First-principles data

- C10H14O [Cmc21]: r2SCAN+rVV10 mean atoms-in-molecules (AIM) basin volume for C 7.5 Å3, mean atoms-in-molecules (AIM) basin volume for H 6.4 Å3, mean atoms-in-molecules (AIM) basin volume for O 19.3 Å3
- LiDySe2 [R-3m]: DFT (r2SCAN) mean atoms-in-molecules (AIM) basin volume for Li 4.1 Å3, mean atoms-in-molecules (AIM) basin volume for Dy 16.1 Å3, mean atoms-in-molecules (AIM) basin volume for Se 36.0 Å3
- Bi2Sn4Se7 [C2/m]: r2SCAN+rVV10 mean atoms-in-molecules (AIM) basin volume for Bi 24.3 Å3, mean atoms-in-molecules (AIM) basin volume for Sn 23.6 Å3, mean atoms-in-molecules (AIM) basin volume for Se 32.3 Å3
- Co2Ta9Se6 [P-62m]: DFT (r2SCAN) mean atoms-in-molecules (AIM) basin volume for Co 15.3 Å3, mean atoms-in-molecules (AIM) basin volume for Ta 15.5 Å3, mean atoms-in-molecules (AIM) basin volume for Se 24.7 Å3
- Fe2TaS3 [P21/m]: r2SCAN+rVV10 mean atoms-in-molecules (AIM) basin volume for Fe 11.5 Å3, mean atoms-in-molecules (AIM) basin volume for Ta 12.9 Å3, mean atoms-in-molecules (AIM) basin volume for S 24.2 Å3
- Sc3NbCo8 [R3m]: DFT (r2SCAN) mean atoms-in-molecules (AIM) basin volume for Sc 10.4 Å3, mean atoms-in-molecules (AIM) basin volume for Nb 15.4 Å3, mean atoms-in-molecules (AIM) basin volume for Co 14.3 Å3
- TaCuGaAl [Pmmm]: DFT (r2SCAN) mean atoms-in-molecules (AIM) basin volume for Ta 17.6 Å3, mean atoms-in-molecules (AIM) basin volume for Cu 14.6 Å3, mean atoms-in-molecules (AIM) basin volume for Ga 16.1 Å3, mean atoms-in-molecules (AIM) basin volume for Al 10.0 Å3
- LaY2AcSe4 [P2/m]: r2SCAN+rVV10 mean atoms-in-molecules (AIM) basin volume for La 24.6 Å3, mean atoms-in-molecules (AIM) basin volume for Y 16.0 Å3, mean atoms-in-molecules (AIM) basin volume for Ac 26.9 Å3, mean atoms-in-molecules (AIM) basin volume for Se 32.1 Å3
- NiCoPd2Te6 [R3]: DFT (r2SCAN) mean atoms-in-molecules (AIM) basin volume for Ni 13.1 Å3, mean atoms-in-molecules (AIM) basin volume for Co 12.9 Å3, mean atoms-in-molecules (AIM) basin volume for Pd 18.4 Å3, mean atoms-in-molecules (AIM) basin volume for Te 28.4 Å3
- ZrCr2Al4 [I4/mmm]: DFT (r2SCAN) mean atoms-in-molecules (AIM) basin volume for Zr 16.6 Å3, mean atoms-in-molecules (AIM) basin volume for Cr 15.1 Å3, mean atoms-in-molecules (AIM) basin volume for Al 16.0 Å3
- C28H20Cl2F10P2Pt [P-1]: r2SCAN+rVV10 mean atoms-in-molecules (AIM) basin volume for Pt 24.3 Å3, mean atoms-in-molecules (AIM) basin volume for C 10.4 Å3, mean atoms-in-molecules (AIM) basin volume for P 9.7 Å3, mean atoms-in-molecules (AIM) basin volume for H 6.5 Å3, mean atoms-in-molecules (AIM) basin volume for Cl 30.6 Å3, mean atoms-in-molecules (AIM) basin volume for F 14.5 Å3
- CeFe4Sb12 skutterudite: DFT (r2SCAN) mean atoms-in-molecules (AIM) basin volume for Ce 22.0 Å3, mean atoms-in-molecules (AIM) basin volume for Fe 13.3 Å3, mean atoms-in-molecules (AIM) basin volume for Sb 25.5 Å3